Sr2ZrHfO6 [Fm-3m] by MACE-MPA-0 (machine-learned potential) => cell volume 579.4 Å³, number of formula units Z 4
IrGa [P6₃/mmc] by PBEsol => cell volume (Z = 2) 62.11 Å³, volume per atom 15.53 Å³
Na3LiI4 [P-43m] by LDA => cell volume 303.6 Å³, number of formula units Z 1
ordered Mo₀.₅W₀.₅Ge₂ [Cmmm] by HSE06 => cell volume 178.7 Å³, number of atoms in the cell 12
Pt₂Ag₃ [R-3m] by PET-OMat-S (machine-learned potential) => cell volume (hexagonal axes, Z = 3) 248.8 Å³
PbSnC₄N₂H₁₆I₄Br₂ [P1] by optB86b-vdW => cell volume 503.4 Å³, number of atoms in the cell 30, volume per atom 16.78 Å³
Sb₆SeTe₈ [C2/m] by rVV10 => cell volume 1006 Å³, number of atoms in the cell 30
CdHgZn2Te2Se2 [P1] by r²SCAN => cell volume 228.8 Å³, number of formula units Z 1, volume per atom 28.60 Å³
Sn2PbGeSe8 [P2/m] by LDA => cell volume 276.2 Å³, number of formula units Z 1
Mg₆SiSn₂ [Immm] by MACE-MPA-0+D3(BJ) (machine-learned potential) => cell volume 420.7 Å³, number of formula units Z 2
SrRu₂Se₆ [P-31m] by LAK => cell volume 214.6 Å³, number of formula units Z 1, volume per atom 23.84 Å³
Yb2Co3Ga9 [Cmcm] by r²SCAN => cell volume (Z = 4) 857.9 Å³, volume per atom 15.32 Å³
BiAlF6 [R-3] by optB88-vdW => cell volume (hexagonal axes, Z = 3) 329.1 Å³, volume per atom 13.71 Å³
fcc gold by revPBE => cell volume 74.23 Å³, number of atoms in the cell 4
L21 AuAgZn₂ by r²SCAN => cell volume 248.5 Å³, number of formula units Z 4
In₃BiTe [P2₁/m] by PET-MAD-S 1.6 (machine-learned potential) (remark: doubtful: it relaxed to a cell whose proportions differ from the given one's by over 8%) => cell volume 337.5 Å³, number of formula units Z 2, volume per atom 33.75 Å³
NaAg4F5 [I4/mmm] by r2SCAN+rVV10 => cell volume (Z = 2) 280.2 Å³
Ba₂YGaTe₅ [Cmc2₁] by r²SCAN => cell volume (36 atoms) 1308 Å³
Pd3PtZn6 [P21/m] by r²SCAN => cell volume 281.4 Å³, number of atoms in the cell 20
Rb₃Gd₂ScO₆ [C2/m] by r2SCAN+rVV10 => cell volume 394.3 Å³, number of atoms in the cell 24
SrY₂Cl₈ [P4/mmm] by HSE06 => cell volume 298.8 Å³, number of formula units Z 1
ordered In₀.₇₅Ga₀.₂₅P [Cm] by MACE-MPA-0 (machine-learned potential) => cell volume 403.6 Å³, number of atoms in the cell 16, volume per atom 25.23 Å³
IrRh [P-6m2] by PET-OMAD-S (machine-learned potential) => cell volume (Z = 1) 27.51 Å³, volume per atom 13.76 Å³
SrZr3CS5 [Amm2] by r²SCAN => cell volume 1630 Å³, number of formula units Z 8, volume per atom 20.38 Å³
Si₃GeS₈ [P1] by r2SCAN+D3(BJ) => cell volume 278.5 Å³, number of formula units Z 1, volume per atom 23.20 Å³
AgIn₂AsSe₂ [I-4m2] by PBEsol => cell volume (12 atoms) 332.0 Å³
tin monoxide (SnO) [Pmn2₁] by r2SCAN+rVV10 => cell volume 76.08 Å³, number of formula units Z 2
Na₁₄MnFeO₉ [P3] by PBE+U => cell volume 375.2 Å³, number of atoms in the cell 25
Ni3GeSi [P-6m2] by r²SCAN => cell volume 60.99 Å³, number of formula units Z 1
SnMoSe₄ [P3m1] by rev-vdW-DF2 => cell volume (6 atoms) 140.4 Å³, volume per atom 23.40 Å³
Cd₂MgSSe₂ [P-3m1] by LDA => cell volume (6 atoms) 120.2 Å³, volume per atom 20.04 Å³
CaAl2ZrO6 [R32] by MACE-MPA-0+D3(BJ) (machine-learned potential) => cell volume (hexagonal axes) 296.8 Å³, number of formula units Z 3